First-principles data

Within GGA-PBEsol, RuPt (P4/mmm) is found to have a polycrystalline longitudinal sound velocity of 5.594 km s⁻¹, a transverse acoustic velocity v_T in polycrystalline form of 3.113 km s⁻¹ and a θ_D from elastic constants of 427.0 K.

Within GGA-PBEsol, MnNi5Cu6 (#71) is found to have a polycrystalline longitudinal sound velocity of 5.535 km s⁻¹, a transverse acoustic velocity v_T in polycrystalline form of 2.756 km s⁻¹ and a θ_D from elastic constants of 414.1 K.

Within SevenNet-l3i5 (machine-learned potential), TlYbF3 (#221) is found to have a polycrystalline longitudinal sound velocity of 3.415 km s⁻¹, a transverse acoustic velocity v_T in polycrystalline form of 1.903 km s⁻¹ and a θ_D from elastic constants of 242.0 K.

Within r2SCAN meta-GGA, Cr2Pt2AgAu3 (#69) is found to have a polycrystalline longitudinal sound velocity of 3.866 km s⁻¹, a transverse acoustic velocity v_T in polycrystalline form of 1.821 km s⁻¹ and a θ_D from elastic constants of 241.3 K.

In6Ga2As4Sb3P (#42) was studied in MACE-MPA-0 (machine-learned potential), where its polycrystalline longitudinal sound velocity equals 3.819 km s⁻¹, its transverse acoustic velocity v_T in polycrystalline form equals 2.000 km s⁻¹ and its θ_D from elastic constants equals 214.3 K.

Within GGA-PBEsol, RuAu5 (#65) is found to have a polycrystalline longitudinal sound velocity of 3.474 km s⁻¹, a transverse acoustic velocity v_T in polycrystalline form of 1.329 km s⁻¹ and a θ_D from elastic constants of 176.6 K.

Within PET-OMAD-S (machine-learned potential), TaWTiRu (F-43m) is found to have a polycrystalline longitudinal sound velocity of 4.902 km s⁻¹, a transverse acoustic velocity v_T in polycrystalline form of 2.413 km s⁻¹ and a θ_D from elastic constants of 324.9 K.

Y3InO (#221) was studied in PET-OMAD-S (machine-learned potential), where its polycrystalline longitudinal sound velocity equals 4.925 km s⁻¹, its transverse acoustic velocity v_T in polycrystalline form equals 2.841 km s⁻¹ and its θ_D from elastic constants equals 339.8 K.

Within MACE-MPA-0 (machine-learned potential), Cd4SiGeO8 (#216) is found to have a polycrystalline longitudinal sound velocity of 5.602 km s⁻¹, a transverse acoustic velocity v_T in polycrystalline form of 2.698 km s⁻¹ and a θ_D from elastic constants of 388.6 K.

Within MACE-MPA-0 (machine-learned potential), HfV4W (#216) is found to have a polycrystalline longitudinal sound velocity of 5.418 km s⁻¹, a transverse acoustic velocity v_T in polycrystalline form of 2.655 km s⁻¹ and a θ_D from elastic constants of 358.2 K.

Within GGA-PBEsol, La2Sc2HfZrPt4 (#21) is found to have a polycrystalline longitudinal sound velocity of 3.836 km s⁻¹, a transverse acoustic velocity v_T in polycrystalline form of 1.667 km s⁻¹ and a θ_D from elastic constants of 198.9 K.

Within HSE06 hybrid DFT, MnRuCoAl (#216) (remark: doubtful) is found to have a polycrystalline longitudinal sound velocity of 5.526 km s⁻¹, a transverse acoustic velocity v_T in polycrystalline form of 3.102 km s⁻¹ and a θ_D from elastic constants of 430.8 K.

Within GGA-PBEsol, Sn2GeSi5 (Ima2) is found to have a polycrystalline longitudinal sound velocity of 5.733 km s⁻¹, a transverse acoustic velocity v_T in polycrystalline form of 3.326 km s⁻¹ and a θ_D from elastic constants of 382.8 K.

Within PET-OMAD-S (machine-learned potential), PdInSn (#216) is found to have a polycrystalline longitudinal sound velocity of 3.684 km s⁻¹, a transverse acoustic velocity v_T in polycrystalline form of 1.705 km s⁻¹ and a θ_D from elastic constants of 205.1 K.

Nb8AlCr3Mo4 (Pm-3m) was studied in MACE-MPA-0 (machine-learned potential), where its polycrystalline longitudinal sound velocity equals 5.998 km s⁻¹, its transverse acoustic velocity v_T in polycrystalline form equals 2.699 km s⁻¹ and its θ_D from elastic constants equals 358.6 K.

Within r2SCAN meta-GGA, ordered AlSb0.6As0.4 (#5) is found to have a polycrystalline longitudinal sound velocity of 5.265 km s⁻¹, a transverse acoustic velocity v_T in polycrystalline form of 3.019 km s⁻¹ and a θ_D from elastic constants of 334.1 K.